* As1 Ca1 Mn2 N1 in Cmcm: DFT-r2SCAN (remark: not the ground state; doubtful: it relaxed to a cell whose proportions differ from the given one's by over 8%) magnetic moment 6.66 μB/formula unit
* Sc3CoIn2 in P4/mmm: PBEsol+SOC magnetic moment 0.09 μB per formula unit
* Ga2 Mn1 Ni3 in P3̄m1: DFT-r2SCAN (remark: other calculations of this phase find no net moment) total magnetic moment 4.62 μB per formula unit
* HfGeF8 in Pbcm: r2SCAN+rVV10 net moment 0.00 μB per formula unit